Simulation summary

PBEsol+DMFT predicts that Ni3Pd in C2/m has a largest screened d-shell local moment in the paramagnetic phase of 0.446 Bohr magnetons, a maximum instantaneous local moment of a d shell of 1.045 Bohr magnetons and a mass enhancement m*/m of 2.607.
PBEsol+DMFT predicts that TaNi2Si2 in I4/mmm has a largest screened d-shell local moment in the paramagnetic phase of 0.040 Bohr magnetons, a maximum instantaneous local moment of a d shell of 0.944 Bohr magnetons and a mass enhancement m*/m of 1.101.
PBEsol+DMFT gives Pd2La2O5 in P42/m a largest screened d-shell local moment in the paramagnetic phase of 0.000 Bohr magnetons and a maximum instantaneous local moment of a d shell of 0.872 Bohr magnetons.